DFT results

WC predicts that SrAuBi (P-6m2) has a formation energy of -0.72 eV/atom.
SevenNet-l3i5 (machine-learned potential) gives Sr4Ca4Si3Ge (I4mm) a formation energy of -0.46 eV/atom.
DFT-r2SCAN predicts that AlSiCN (R3m) has a formation energy of -0.91 eV/atom.
B3LYP gives EuBiW2O9 (Pnma) a formation energy of -2.37 eV/atom.